DFT results

When amorphous Mo60Si40 is calculated with DFT (r2SCAN) (remark: a learned potential made the glass; this method failed its lab check), the total thermal conductivity (T = 600 K) is 9.40 W/(m·K).
We ran DFT (r2SCAN) on MnPt6Zn (space group P4/mmm) and found that its density of states at the Fermi level is 0.74 per eV per atom.
We ran DD-RSH-CAM on Br on Se's site in SrCuSeF (space group P4/nmm) and found that its (1+/1-) transition level above the valence band is 2.79 eV and its (1+/1-) transition level below the conduction band is 0.66 eV.
When the Sc₄FeBi (001) surface (space group C2/c) (7.7 Å film) is calculated with hybrid DFT (HSE06), the work function Φ is 3.34 eV.
We ran DFT (r2SCAN) on CaTiTeO₆ (space group P312) and found that its strongest IR peak position is 316 cm^-1, its maximum IR mode intensity is 2339 km/mol, its ΣI_IR is 8281 km/mol and its frequency of the highest polar LO mode is 747 cm^-1.
We ran r2SCAN+U on Ca₂Fe(PO₄)₂·4H₂O (space group P1̄) and found that its bulk modulus is 71 GPa.
When Cs₅InBr₆ (space group C2/m) is calculated with r2SCAN+rVV10, the hole effective mass m_h* at 3° to the [101̄] axis is 3.6 m0, the hole effective mass m_h* at 3° to the [101] axis is 10 m0 and the hole effective mass along the b axis is 36 m0.
We ran DFT (r2SCAN) on ScAgSb₂ (space group P4/nmm) and found that its bulk modulus is 72 GPa.
We ran HSE06 + SOC on mobile electrons in CoGeS (space group P2₁/c) and found that its S (900 K, doping 1e+18 cm⁻³) is 130 μV K⁻¹, its S (900 K, doping 1e+19 cm⁻³) is 87 μV K⁻¹, its S (900 K, doping 1e+20 cm⁻³) is -237 μV K⁻¹ and its S (900 K, doping 1e+21 cm⁻³) is -193 μV K⁻¹.
We ran r2SCAN+rVV10 on Se-Ge-Sb-S glass (24 at.% Ge, 19 at.% Sb and 13 at.% S, balance Se) (remark: a learned potential made the glass; this method failed its lab check; its conductivities tend to be low) and found that its AF thermal conductivity at 100 K is 0.140 W/(m·K), its AF thermal conductivity at 150 K is 0.149 W/(m·K), its AF thermal conductivity at 200 K is 0.153 W/(m·K), its AF thermal conductivity at 250 K is 0.155 W/(m·K), its AF thermal conductivity at 400 K is 0.158 W/(m·K) and its AF thermal conductivity at 500 K is 0.158 W/(m·K).
We ran r2SCAN+rVV10 with HSE06 band edges on As_Ge in GeS₂ (space group P4₂/nmc) (in the growth that favours it most) and found that its defect formation energy E^f for a mid-gap Fermi level is 1.21 eV.
When Cu2OsBr6 (space group R-3) is calculated with r2SCAN+rVV10, the magnitude of m_s(Os) with SOC is 0.87 μB.
We ran DFT (r2SCAN) on MoCrNiRu (space group Pmmm) and found that its bandwidth of hyperbolic dispersion is 0.00 eV and its average interband dielectric loss factor ε″ over the 800–2500 nm band is 73.
When Rb2Hg3Se4 (space group Ibam) is calculated with r2SCAN+rVV10, the ΔE(VB1–VB2) is 0.00 eV.
We ran DFT (r2SCAN) on NiSi(001)/Si(001) interface with interstitial H (1.12×10¹⁴ per cm²) (remark: the contact is strongly strained; an idealized interface; this method failed its lab check) and found that its relative energy of an interstitial in bulk silicon (main interface site as zero) is 1.71 eV, its energy of an interstitial at the interface relative to the main interface site is 0.00 eV and its E_rel of an interstitial in the NiSi interior vs. the main interface site is 1.03 eV.
When mobile electrons in BaTa₂O₆ (space group Pbam) is calculated with HSE06 + SOC, the peak relaxation-time-normalized power factor at 300 K is 8.0 ×10¹⁰ W/(m K² s), the peak relaxation-time-normalized power factor at 600 K is 25 ×10¹⁰ W/(m K² s) and the peak relaxation-time-normalized power factor at 900 K is 42 ×10¹⁰ W/(m K² s).
We ran DFT (r2SCAN) on K₄CePu₃O₁₂ (space group P1̄) and found that its average electron effective mass is 20.00 m0.
We ran DFT (r2SCAN) on Mg4Ag5In (space group P4/mmm) and found that its absorption cross section per particle volume (C_abs/V) for a small sphere immersed in water, 400 to 700 nm is 11 μm²/μm³ and its absorption cross section per particle volume (C_abs/V) for a small sphere immersed in water, 700 to 1350 nm is 3.5 μm²/μm³.
When NaCeSeS (space group R3m) is calculated with r2SCAN+rVV10, the convex hull distance ΔE_hull is 4 meV/atom, the cohesive energy is 4.82 eV atom⁻¹ and the mass per unit volume is 4.39 g/cm3.
We ran r2SCAN+U+rVV10 on CuAl₂(SeO₃)₄ (space group P2₁/c) and found that its atomic volume is 13.0 Å3/atom.
We ran HSE06 with spin-orbit coupling where it matters, at 300 K on Tl₂CdSnTe₄ (space group I4̄2m) and found that its valence-band DOS effective mass m_d* from HSE06 is 0.61 m0.
We ran r2SCAN+rVV10 shifted to the HSE06 gap on Sc₂Cl₃ (space group C2/m) and found that its n_∞ is 2.63, its clamped-ion dielectric permittivity ε(∞) is 6.92, its refractive index at 589 nm is 1.70, its optical anisotropy Δn in the long-wavelength limit is 0.109, its Δn at 589 nm is 0.408 and its direct absorption onset at α = 1 μm⁻¹ is 1.26 eV.
When La₂Ni₂SbP (space group P6̄m2) is calculated with DFT (r2SCAN), the 5d orbital population per La atom (occupied states) is 2.1, the lanthanum 5d band centre (filled states only, Fermi level at zero) is -2.69 eV, the 4f orbital population per La atom (occupied states) is 0.2, the lanthanum 4f band centre (filled states only, Fermi level at zero) is -1.88 eV, the 3d orbital population per Ni atom (occupied states) is 8.9 and the nickel 3d band centre (filled states only, Fermi level at zero) is -1.78 eV.
When Pd4CuIn (space group P3m1) is calculated with PBEsol+DMFT, the highest long-lived on-site d-electron moment in the paramagnetic (PM) phase is 0.106 μB, the maximum instantaneous local moment of a d shell is 0.661 μB and the effective mass enhancement is 1.140.
When the MgRuSn₄ (101) surface (space group I4/mcm) (terminated by half a plane of Mg, with Sn beneath) is calculated with DFT (r2SCAN), the azimuthally averaged tensile surface stress is 1.1 N/m.
When Hg3Te2I2 (space group I213) is calculated with vdW-DF-cx, the enthalpy of formation is -0.44 eV atom⁻¹.
We ran rMS-RPBEl on Ag₂CdSe₄ (space group I4₁/a) (at 2 GPa) (remark: doubtful: the cell's symmetry or starting geometry may have kept it from a lower structure) and found that its density of electronic states g(E) within roughly 0.4 eV on either side of the Fermi level is 0.312 states/eV per atom.
We ran DFT (PBEsol) on RuCo₂GeSi₂ (space group Amm2) (+1% uniaxial strain along [001]) and found that its distance from silicon to the furthest atom in its first coordination sphere is 2.891 angstrom and its mean strain normal to the load axis is -0.356 %.
When CsAc₂PtO₅ (space group P4/mbm) is calculated with DFT (r2SCAN), the net magnetization is 0.00 Bohr magnetons per atom.
When LaIrAl₄Si₂ (space group P4/mmm) is calculated with DFT (r2SCAN), the nearest-neighbour Si–Si distance is 2.31 angstrom, the minimum iridium–aluminum bond distance d_min is 2.51 angstrom and the minimum lanthanum–silicon bond distance d_min is 3.23 angstrom.
We ran r2SCAN+rVV10 on In₆SnTe₁₀ (space group C2) and found that its V_zz(Sn) is 2.89 ×10²¹ V/m² and its tin electric field gradient (EFG) asymmetry parameter is 0.53.
When K₂B₂Se₇ (space group C2/c) is calculated with r2SCAN+rVV10 shifted to the HSE06 gap, the direct absorption onset at α = 1 μm⁻¹ is 3.02 eV, the calculated blueshift of the absorption onset from the bandgap is 0.32 eV, the direct absorption onset at α = 10 μm⁻¹ is 3.23 eV, the coefficient of direct absorption for 589 nm light is 0.00 per μm and the ideal solar cell efficiency for a 0.5 μm thick absorber with direct absorption only is 4.1 %.